First-principles data

According to MACE-MPA-0+D3(BJ) (machine-learned potential), monoclinic SiSeS [P2_1, No. 4] has a unit cell volume (Z = 4) of 298.5 Å³ and a volume per atom of 24.87 Å³.
According to DFT (PBEsol), orthorhombic AgAl [Pmmn, No. 59] has a unit-cell volume (Z = 2) of 64.38 Å³.
At the PBE+D3 level, Cd4S3Se [Amm2] shows a conventional cell volume (16 atoms) of 422.4 Å³ and a volume per atom of 26.40 Å³.
At the r²SCAN+rVV10 level, monoclinic YGeCl5 [C2/c, No. 15] shows a unit cell volume (28 atoms) of 786.5 Å³ and a volume per atom of 28.09 Å³.
According to r2SCAN meta-GGA, trigonal La3ON2 [P-3m1, No. 164] has a unit cell volume of 108.5 Å³ and a number of formula units Z of 1.
At the PET-MAD-S 1.6+D3(BJ) (machine-learned potential) level, triclinic Zn5HgS6 [P1, No. 1] shows a unit cell volume of 219.5 Å³ and a number of atoms in the cell of 12.
At the HSE06 hybrid DFT level, trigonal Lu3TeS2 [P-3m1, No. 164] shows a unit cell volume (Z = 1) of 131.6 Å³.
According to HSE06 hybrid DFT, rhombohedral K2TlI [R-3m, No. 166] has a unit cell volume (hexagonal axes, Z = 3) of 540.6 Å³.
At the r2SCAN meta-GGA level, trigonal beryllium molybdate [P3_121, No. 152] shows a volume of the unit cell of 256.9 Å³ and a number of atoms in the cell of 18.
At the r2SCAN meta-GGA level, trigonal Pb3Zn5S6Te2 [P3m1, No. 156] shows a unit cell volume of 429.5 Å³, a number of atoms in the cell of 16 and a volume per atom of 26.85 Å³.
At the HSE06 hybrid DFT level, tetragonal Ca2HgNBi [P4/mmm, No. 123] shows a volume of the unit cell of 111.8 Å³ and a number of atoms in the cell of 5.
According to DFT (PBEsol), trigonal CoZnTe2 [P-3m1, No. 164] has a unit-cell volume (Z = 1) of 78.54 Å³.
According to r2SCAN meta-GGA, orthorhombic Fe5Ge [Cmmm, No. 65] has a unit cell volume of 145.4 Å³ and a number of formula units Z of 2.
According to r2SCAN meta-GGA, rhombohedral Mg2HfTi2C2O3 [R-3m, No. 166] has a unit-cell volume (hexagonal axes, Z = 3) of 310.2 Å³.
According to r²SCAN+U, monoclinic NaNiRuO4 [Pm, No. 6] has a unit cell volume of 167.2 Å³ and a number of atoms in the cell of 14.
According to r2SCAN meta-GGA, HfZrCu [P4/nmm] has a unit cell volume of 113.5 Å³ and a number of formula units Z of 2.
According to HSE06 hybrid DFT, trigonal RbCdInI6 [P312, No. 149] has a cell volume (9 atoms) of 421.3 Å³ and a volume per atom of 46.81 Å³.
At the PET-OMat-S (machine-learned potential) level, orthorhombic TiTaMoAl9 [Fmm2, No. 42] shows a volume of the conventional unit cell (Z = 4) of 749.1 Å³.
According to r2SCAN meta-GGA, tetragonal Hf3PdPt12 [P4/mmm, No. 123] has a unit cell volume of 253.9 Å³ and a number of atoms in the cell of 16.
At the r2SCAN meta-GGA level, Cu2ZrGeO6 [P1] shows a cell volume V of 109.7 Å³, a number of formula units Z of 1 and a volume per atom of 10.97 Å³.
At the HSE06+D3 level, monoclinic sulfur dioxide [P2_1, No. 4] (remark: doubtful: two programs disagree under rVV10) shows a cell volume (Z = 2) of 117.4 Å³.
At the DFT-LDA level, Na3Ag3Sb2 [R-3m] shows a cell volume (hexagonal axes) of 570.2 Å³, a number of formula units Z of 3 and a volume per atom of 23.76 Å³.
According to DFT (PBEsol), face-centered cubic platinum has a volume of the conventional unit cell (4 atoms) of 60.05 Å³.
At the SevenNet-0 (machine-learned potential) level, monoclinic Ca3Mg2NbO6 [C2, No. 5] shows a unit cell volume (Z = 2) of 289.4 Å³.